DFT results

Calculations on Cu2ReCo3Si3 (space group Amm2) with PBEsol (remark: doubtful: the cell isn't fully relaxed) yield a cell volume (Z = 2) of 204.5 Å³.